Formula & Space group & Method & Volume-normalised absorption cross-section of a small spherical particle in water over 400–700 nm [μm²/μm³] & Volume-normalised absorption cross-section of a small spherical particle in water over 700–1350 nm [μm²/μm³] \\
\hline
L10 CoPt & P4/mmm & DFT-r2SCAN & 12 & 4.0 \\